First-principles data

Formula, Symmetry, System, Functional, Lowest optical phonon at the zone centre (negative if imaginary) [cm⁻¹]
GaHg2CuTe3S, Cm, -, PET-OMAD-S+D3(BJ) (machine-learned potential), 28.98
Mo2N, R-3m, at 4 gigapascals, HISS, 127.3
L12 Mn3Ge, -, -, r2SCAN, 182.2
L12 InPt3, -, -, AM05, 105.6